{"compound": "tetragonal Fe2AlSn", "space_group": "P4/nmm", "method": "r²SCAN", "unit cell volume (72 atoms) [Å³]": 1169}